First-principles data

Formula & Symmetry & Theory & Result \\
\hline
KNaTl2Cl4 & P2/m & r2SCAN+rVV10 & unit cell volume (8 atoms) 232.0 Å³; volume per atom 29.00 Å³ \\
Al1 Zr3 & Pm-3m, cubic & PBE & cell volume V (Z = 1) 84.04 Å³ \\
Al1 Ga2 Ir3 & P4/mmm, tetragonal & optB88-vdW & unit cell volume (Z = 1) 86.34 Å³ \\
Pt4CoCu5 & C2/m & EAM (force field) & unit-cell volume (20 atoms) 248.1 Å³ \\
Sc11 Si10 & I4/mmm, tetragonal & r²SCAN & volume of the conventional unit cell 1547 Å³; number of formula units Z 4 \\
C3 Ti2 W1 & Cm, monoclinic & PET-MAD-S 1.6 (machine-learned potential) & cell volume V (12 atoms) 125.4 Å³; volume per atom 10.45 Å³ \\
Hf1 Si1 Ta1 & Pnma, orthorhombic & PBEsol & unit cell volume 206.5 Å³; number of formula units Z 4 \\
Cd1 Ga2 Zr1 & P4/mmm, tetragonal & vdW-DF2 & volume of the conventional unit cell 82.83 Å³; number of atoms in the cell 4; volume per atom 20.71 Å³ \\
Hg4 Mg2 S2 Se3 Te1 & Cm, monoclinic & MACE-MPA-0 (machine-learned potential) & unit cell volume 703.8 Å³; number of atoms in the cell 24 \\
Ni4 Sc1 Si2 & P42/mnm, tetragonal & r²SCAN & unit cell volume 174.7 Å³; number of atoms in the cell 14 \\
Al4 Au1 Mg1 & C2/m, monoclinic & WC & unit-cell volume (Z = 2) 203.6 Å³ \\
Ca1 Sn1 Te2 & R-3m, rhombohedral & LDA & unit cell volume (hexagonal axes, 12 atoms) 372.9 Å³ \\
Mo1 Pd1 Pt1 & Imm2, orthorhombic & r²SCAN & cell volume V (6 atoms) 89.70 Å³ \\
Al5 Pd1 Ti1 & P4/mmm, tetragonal & PBEsol & unit cell volume (Z = 1) 113.1 Å³ \\
Co1 Nb4 Ru1 Ta4 & Cmmm, orthorhombic & r²SCAN & cell volume V (Z = 2) 336.2 Å³ \\
HgHfO3 & Pnma & PBEsol & unit cell volume (Z = 4) 254.8 Å³ \\
Li1 Na1 S2 & P3m1, trigonal & PBEsol & cell volume 305.4 Å³; number of formula units Z 4; volume per atom 19.09 Å³ \\
F3 Mg3 N1 & Pm-3m, cubic & LDA & cell volume (7 atoms) 73.78 Å³ \\
Au3 Ca4 Rh1 & R-3m, rhombohedral & PBEsol & volume of the conventional unit cell (hexagonal axes, Z = 3) 523.6 Å³ \\
rock salt YAs & - & PBEsol & volume of the unit cell 190.2 Å³; number of atoms in the cell 8; volume per atom 23.77 Å³ \\
Cs4Cu4Tl4BiSb3 & R3m & PET-OMat-S (machine-learned potential) & unit cell volume (hexagonal axes) 1680 Å³; number of atoms in the cell 48 \\
As1 La6 Mg23 & Fm-3m, cubic & r²SCAN & unit cell volume 3145 Å³; number of formula units Z 4 \\
As1 Ga1 In2 P2 & I-4m2, tetragonal & PBEsol & unit cell volume 292.8 Å³; number of atoms in the cell 12; volume per atom 24.40 Å³ \\
Al1 Ga3 O4 & C2, monoclinic & PBEsol & volume of the conventional unit cell 211.9 Å³; number of formula units Z 2 \\